Calculated properties

When Zn6S5O [Pm] is calculated with SCAN (remark: doubtful: it includes the strain energy of another functional's geometry), the excess enthalpy over a mechanical mixture of R3m ZnO and R3m ZnS is 62.12 meV per atom.